First-principles data

## alpha-Cs3Sb2Cl9 (P-3m1, trigonal)
r²SCAN+rVV10 results
mean on site force constant (Cs): 18 N/m
mean on site force constant (Sb): 157 N/m
mean on site force constant (Cl): 46 N/m

## Ca3NiTiO6 (R-3c)
r²SCAN+U results
mean on site force constant (Ca): 131 N/m
mean on site force constant (Ni): 125 N/m
mean on site force constant (Ti): 367 N/m
mean on site force constant (O): 166 N/m

## BaCaMgBi2 (Cmc21)
r²SCAN+rVV10 results
mean on site force constant (Ba): 49 N/m
mean on site force constant (Ca): 59 N/m
mean on site force constant (Mg): 65 N/m
mean on site force constant (Bi): 74 N/m

## lanthanum cobalt carbide LaCoC2 (Cc, monoclinic)
r2SCAN results
mean on site force constant (La): 144 N/m
mean on site force constant (Co): 193 N/m
mean on site force constant (C): 336 N/m